Simulation summary

According to DFT (r2SCAN), AlReGe (I4mm) has a mean phonon frequency of 227 cm-1, a Debye temperature of the mean phonon frequency of 436 K, a widest phonon gap of 14 cm-1, a zero point energy of 42.2 meV/atom and an isochoric specific heat at 298 K of 0.234 J/(g K).
According to DFT (r2SCAN), Al22Y3La3 (Cm) has a nearest neighbours (Al–Al) of 2.60 Å, a nearest neighbours (Y–Al) of 3.13 Å and a nearest neighbours (La–Al) of 3.19 Å.
At the DFT (r2SCAN) level, Pd5Fe (Cmmm) shows a magnetisation of 0.70 T and a spin polarisation at Fermi level of -66 %.
According to r²SCAN+rVV10, a (1 1 0) slab of MnZn3Hg8Te12 (P1) has a surface energy of 0.4 J/m².
At the DFT (r2SCAN) level, PdCa2O4 (Pbam) shows an energy above hull of 0.0 meV/atom, a cohesive energy of 4.94 eV/atom and a density of 4.79 g/cm³.
According to DFT (r2SCAN), ordered Hg0.5Zn0.5S (R3m) has a field gradient Vzz (Zn) of -0.98 ×10²¹ V/m², a field gradient's asymmetry (Zn) of 0.00, a quadrupole coupling size (Zn) of 2.90 MHz and a highest NQR line (Zn) of 0.869 MHz.
At the DFT (r2SCAN) level, GaAu12Mg3 (P4/mmm) shows a resistivity times mean free path along worst axis of 12.2 ×10⁻¹⁶ Ω m².
At the hybrid DFT (HSE06) level, Zr3Hf3Y4O18 (Cm) (at p = 2.5 GPa) shows a calculated smallest direct gap of 4.521 eV and a hole mass (harmonic mean over directions) of 1.289 m_e.
At the r²SCAN+rVV10 level, YIn2GaS6 (C2/c) shows a bulk modulus of 40 GPa.
At the r²SCAN with HSE06 band edges level, interstitial O in LaV3O9 (P21/m) (remark: further charges may be stable) shows a zero phonon line (hole capture at charge -2) of 2.92 eV, a relaxation energy (hole capture at charge -2) of 1.48 eV, a mean phonon energy (hole capture at charge -2) of 44 meV, a lower bound on the Huang Rhys factor (hole capture at charge -2) of 33.7, a classical barrier to nonradiative capture (hole capture at charge -2) of 0.34 eV and an emission peak if radiative (hole capture at charge -2) of 1.43 eV.
According to DFT (r2SCAN), Hf7CeO16 (P1) has an isochoric specific heat at 298 K of 0.279 J/(g K).
At the DFT (r2SCAN) level, UCr2Na3S6 (C2/m) shows a magnetisation of 0.44 T and a spin polarisation at Fermi level of 100 %.
At the r²SCAN+rVV10 level, TiAl(101) on top of quartz-type SiO2(0001) (remark: this method failed its lab check) shows a work of separation of 0.26 J/m², a work of adhesion (at most twice the metal's surface energy) of 0.26 J/m² and a contact angle of 151 degrees.
According to PET-MAD-S 1.6 (machine-learned potential), KSeO4 (P-1) (uniaxially strained by +0.75% along [100]) has a volume of 17 Å³ per atom.
At the r²SCAN + spin-orbit coupling level, hole transport in MoAl6Sr4O16 (I-4m2) shows a Seebeck coefficient at 600 K (doping 1e+18 per cm³) of 664 μV/K, a Seebeck coefficient at 600 K (doping 1e+19 per cm³) of 466 μV/K, a Seebeck coefficient at 600 K (doping 1e+20 per cm³) of 271 μV/K and a Seebeck coefficient at 600 K (doping 1e+21 per cm³) of 96 μV/K.
At the HSE06 + spin-orbit coupling level, hole transport in WO5Te (Cc) shows a highest power factor over relaxation time (300 K) of 12 ×10¹⁰ W/(m K² s), a highest power factor over relaxation time (600 K) of 29 ×10¹⁰ W/(m K² s) and a highest power factor over relaxation time (900 K) of 39 ×10¹⁰ W/(m K² s).
At the DFT (r2SCAN) level, V2BiAcO8 (I-4m2) shows an energy above hull of 20 meV/atom, a cohesive energy of 5.84 eV/atom, a density of 6.00 g/cm³ and a formation energy with spin-orbit coupling of -2.635 eV/atom.
At the DFT (r2SCAN) level, Ir3Hf2Yb (P4/mmm) shows a plasma frequency of 3.12 eV, a rms Fermi velocity of 2.96 ×10⁵ m/s, a resistivity times mean free path of 19.7 ×10⁻¹⁶ Ω m², a lowest plasma frequency of 2.21 eV, a highest plasma frequency of 3.49 eV and a resistivity times mean free path along best axis of 16.1 ×10⁻¹⁶ Ω m².
According to DFT (r2SCAN), InZn2AuSr (Imm2) has a field gradient Vzz (Sr) of 3.81 ×10²¹ V/m², a field gradient's asymmetry (Sr) of 0.08, a quadrupole coupling size (Sr) of 28.1 MHz, a highest NQR line (Sr) of 4.69 MHz, a field gradient Vzz (In) of -5.54 ×10²¹ V/m² and a field gradient's asymmetry (In) of 0.54.
According to hybrid DFT (HSE06), MoBr2Cl2 (C2/m) has a calculated band gap of 1.2 eV.
At the hybrid DFT (HSE06) level, Co on Ta's site in Sr2InTaO6 (C2/m) shows a transition level above valence band (-2/-3) of 3.06 eV and a transition level below conduction band (-2/-3) of 2.67 eV.
According to DFT (r2SCAN), NiFeP (I-4m2) has a states at the Fermi level of 0.45 per eV per atom.
At the DFT (r2SCAN) level, Ga3FeCs4S8 (P1) shows a magnetic moment of 0.0 μB per atom.
At the DFT (r2SCAN) level, SrAl4S7 (Pmn21) (remark: signs depend on the cell's orientation) shows a piezoelectric stress coefficient (e15) of 0.72 C/m², a piezoelectric stress coefficient (e24) of 0.19 C/m², a piezoelectric stress coefficient (e31) of 0.40 C/m², a piezoelectric stress coefficient (e32) of 0.36 C/m² and a piezoelectric stress coefficient (e33) of 0.80 C/m².
According to r²SCAN+D3(BJ), AlZnMg6 (Pm-3) has a volume of 20 Å³ per atom.
According to r²SCAN + spin-orbit coupling, Pa2La2O7 (Fd-3m) has a valence spin splitting of 0.00 meV, a valence spin splitting coefficient α of 0.00 eV Å, a conduction spin splitting of 0.00 meV and a conduction spin splitting coefficient α of 0.00 eV Å.
According to hybrid DFT (HSE06), an aluminum–lithium defect pair (Al(Ga)–Li(Ga)) in monoclinic gallium sesquioxide (remark: another spin is within 0.1 eV) has a net spin moment (charge +1) of 3 μB.
At the r²SCAN+rVV10 level, C18H9Cl3FeI2 (P-1) shows an electrons per atom (filled shells, Fe 3d) of 6.7, a band centre from the valence band top (filled shells, Fe 3d) of -0.59 eV, an electrons per atom (filled shells, C 2p) of 3.0, an electrons per atom (filled shells, H 1s) of 0.7, a band centre from the valence band top (filled shells, H 1s) of -7.01 eV and an electrons per atom (filled shells, I 5p) of 4.9.
At the r²SCAN + spin-orbit coupling level, electron carriers in chalcopyrite NaPN2 (I-42d) shows a highest power factor over relaxation time (with a coefficient of at least 100 microvolt per K, 900 K) of 22 ×10¹⁰ W/(m K² s).
At the DFT (r2SCAN) level, Zr3Cu2Zn (Cmmm) shows a resistivity times mean free path along worst axis of 19.4 ×10⁻¹⁶ Ω m² and a spin polarisation of current of -26 %.
When Ge2N2O (phase not stated) is measured, the refractive index is 1.8 (film, GeO2 layer nitrided by long ammonia anneal). According to DFT (r2SCAN), Ge2N2O (Cmc21) (uniaxially strained by +2% along [010]) has a lowest optical phonon at the zone centre (negative if imaginary) of 143.9 cm⁻¹, a mean electronic relative permittivity of 3.832 and a long-wavelength refractive index (mean over directions) of 1.958.
According to DFT (r2SCAN), MnNaS2 (Pmn21) has a mean spins with what they induce (Mn) of 3.88 μB.